DFT results

Cu6CTe (P-6m2, no. 187) | LDA | conventional cell volume: 105.0 Å³ | number of formula units Z: 1
MoSnY2O8 (I-4, no. 82) | CHGNet 0.3.0+D3(BJ) (machine-learned potential) | cell volume (24 atoms): 304.4 Å³
SnSr3O4 (Amm2, no. 38) | N12-SX | volume of the unit cell (16 atoms): 275.3 Å³
SnZrS2Se2 (Cm, no. 8) | PBE+D3(BJ) | unit cell volume: 285.0 Å³ | number of atoms in the cell: 12
Nb3NiSe6 (P6_322, no. 182) | r²SCAN | unit cell volume (Z = 2): 398.4 Å³
Zn2Cd4Se3STe2 (C2, no. 5) | r²SCAN | volume of the conventional unit cell (Z = 2): 673.8 Å³
LaSb2O4I (P4/mmm, no. 123) | HSE06 | cell volume (8 atoms): 146.2 Å³ | volume per atom: 18.27 Å³
CuAu-ordered Ga0.5Al0.5As | GGA-PBEsol | unit cell volume (4 atoms): 91.20 Å³
SnBa2Te3 (P-3m1, no. 164) | r2SCAN+rVV10 | volume of the conventional unit cell: 236.6 Å³ | number of atoms in the cell: 6
Nb4Ta3Ag8AsO24 (I4/mmm, no. 139) | HSE06 | unit cell volume (80 atoms): 964.0 Å³
SnCu2S3 (Cmc2_1, no. 36) | r²SCAN | cell volume V: 479.5 Å³ | number of formula units Z: 4
B6N3AsP2 (P31m, no. 157) | revPBE | unit-cell volume (Z = 1): 111.7 Å³